Computed values

Calculations on tetragonal Sr$_{2}$Zn$_{2}$OSe$_{2}$F$_{2}$ (I4/mmm) with SevenNet-l3i5 (machine-learned potential) yield a min. optical phonon freq. at Γ (imag. as negative) of -58.65 1/cm.